First-principles data

Q: What does LDA give for InFe₂Hf (space group P4/mmm)?
A: The MCA energy density (+ easy axis, − easy plane) is 0.370 MJ/m³, the M_orb for the most magnetic atomic species is 0.030 Bohr magnetons, the polycrystalline Poisson's ratio ν (Hill average) is 0.303, the longitudinal sound speed in the polycrystalline material is 5.042 km/s, the isotropic aggregate VS is 2.679 km/s and the Debye temperature derived from elastic moduli is 368.6 K.